Simulation summary

At the r2SCAN+D3(BJ) level, C8H7ClO2Ru (P-1) (+3% biaxial strain in the (001) plane) shows a calculated electronic band gap of 2.95 eV.

According to r²SCAN, LaPdZnAl2 (Imm2) has a V/N of 20.2 A^3/atom.

At the r2SCAN with HSE06 band edges level, Pr on La's site in La3BeAlS7 (P63) shows an unpaired electron count excluding 4f shells at charge +1 of 1 and an unpaired electron count excluding 4f shells at charge 0 of 0.00.

According to WC, a (110) slab of tetragonal ruthenium dioxide (RuO2) (P42/mnm) (15.8-Å-thick slab) has a DOS within ~0.2 eV of EF of 0.619 states/eV per atom.

At the HSEsol level, tetragonal Ca2CuIn (P4/mmm) (with the lattice vectors of Ca2AgIn) shows a calculated electronic band gap of 0.00 eV.

At the TM level, TaCo2Al5 (I4/mmm) shows a R at 589 nm of 55.41 %, a 589 nm refractive index of 3.722, a k (589 nm) of 3.330, a 193 nm refractive index of 1.594 and a k (193 nm) of 2.674.

At the r²SCAN level, monoclinic BaSc2Ge3O10 (P21/m) shows a Pugh's ductility index (B/G) of 2.01, a vl of 5.75 km/s, a transverse sound velocity of 3.14 km/s, a Debye velocity of 3.51 km/s, a Debye characteristic temperature of 441 K and a lower limit of lattice thermal conductivity of 1.2 W/m-K.

At the r2SCAN+DMFT at 600 K with U = 5.3 eV and a fixed double counting level, DyCr2Si2C (P4/mmm) (u: 5.3, double counting: fixed, bands: r2scan, kelvin: 600) (remark: 4f levels left out) shows a minimum of the magnetic-ion character at the VBM and at the CBM (DMFT, 0 if gapless or if the gap is set by a wide band) of 0.00 %.

At the r2SCAN+SOC level, holes in triclinic ordered Ga0.5Al1.5O3 (P-1) shows a (PF/τ)_max (300 K) of 10 ×10¹⁰ W/(m K² s), a (PF/τ)_max (600 K) of 22 ×10¹⁰ W/(m K² s) and a (PF/τ)_max (900 K) of 27 ×10¹⁰ W/(m K² s).

At the r²SCAN level, tetragonal NiAuSn4 (P4/mmm) (remark: metallic, and in good metals electrons carry most of the heat) shows an electronic contribution to the thermal conductivity at 300 K (Wiedemann–Franz law) of 52 W/m-K, a Pugh's ductility index (B/G) of 5.44, a vl of 3.38 km/s, a transverse sound velocity of 1.30 km/s, a Debye velocity of 1.47 km/s, a Debye characteristic temperature of 155 K and a lower limit of lattice thermal conductivity of 0.41 W/m-K.

According to r2SCAN+D3(BJ), monoclinic ordered Hf0.5Ti0.5SeTe (Pm) has a DOS within ~0.2 eV of EF of 0.279 states/eV per atom.

According to r2SCAN+U, MnAlZrO5 (P4mm) has a ΔEf of -2.81 eV atom⁻¹.

At the r²SCAN level, Ti3Mo2Au (P4/mmm) shows a resistivity × MFP, worst axis of 15.8 ×10⁻¹⁶ Ω m².

According to r²SCAN, La2Rh4InSn3 (P-4m2) has a DOS at the Fermi level (SOC included) of 0.68 per eV per atom.

According to HSE06+SOC, cubic Sc2GeSe4 (Fd-3m) has a Seebeck coefficient at zero doping and 600 K with 1/τ(E) ∝ DOS(E) of 476 uV/K and a Seebeck coefficient at zero doping and 900 K with 1/τ(E) ∝ DOS(E) of 370 uV/K.

At the r²SCAN level, monoclinic Nb3WMo (C2/m) shows a 4d orbital population per Nb atom (occupied states) of 4.2, an EF-referenced center of mass of the occupied Nb 4d partial DOS of -1.93 eV, a 5d orbital population per W atom (occupied states) of 4.9, an EF-referenced center of mass of the occupied W 5d partial DOS of -2.11 eV, a 4d orbital population per Mo atom (occupied states) of 5.3 and an EF-referenced center of mass of the occupied Mo 4d partial DOS of -2.07 eV.

At the r2SCAN with HSE06 band edges level, a silicon substitutional on phosphorus (Si_P) in monoclinic magnesium tetraphosphide (MgP4) (P21/c) (4e site at (0.4, 0.61, 0.1), most favorable growth conditions for the defect) shows a midgap formation energy of 1.02 eV.

According to HSE06 with spin-orbit coupling, trigonal Cs3BaPb2Po(CO3)2F3 (P3m1) has a CBM spin splitting (HSE06) of 1363 meV, a bandgap calculated using HSE06 with SOC of 0.20 eV, a VBM spin splitting (HSE06) of 817 meV, a HSE06+SOC band gap indirectness (E_dir − Eg) of 0.00 eV and a valley splitting energy at the top of the valence band with the HSE06 hybrid functional of 817 meV.

At the r²SCAN level, orthorhombic MgPb2SnSe4 (Cmmm) shows an a-axis lattice constant of 8.507 angstrom, a length of lattice vector b of 11.98 angstrom, a unit-cell parameter c of 4.239 angstrom, a density of 6.712 g/cm³, a nearest-neighbor distance averaged over all atoms of 2.933 angstrom and an avg. distance from Pb to its 6 NNs of 3.004 angstrom.

At the PET-OMAD-S (machine-learned potential) level, α-quartz silica (P3221) shows a lowest q = 0 optical phonon frequency ν_opt (minus sign if imaginary) of 119.8 cm^-1.

According to r²SCAN, orthorhombic lithium ammonium sulfate (NH4LiSO4) (Pna21) has a ΔEf of -1.26 eV atom⁻¹.

At the r2SCAN+rVV10 level, rhombohedral SrAg2PbBr6 (R-3) shows a mh* (ab plane) of 2.4 m₀ and a mh* along c of 2.9 m₀.

According to r²SCAN, rhombohedral Ni5Cu3 (R-3m) has a compression modulus of 200 GPa.

At the r2SCAN with HSE06's shift level, amorphous Si57Al36Ca7 oxide (remark: a learned potential made the glass) shows a calculated optical band gap Eg from the Tauc plot of 6.532 eV and a n (λ = 633 nm) of 1.538.